DFT (PBE) gives 4H-BaRhO3 (space group P63/mmc) a cohesive energy of 5.01 eV/atom.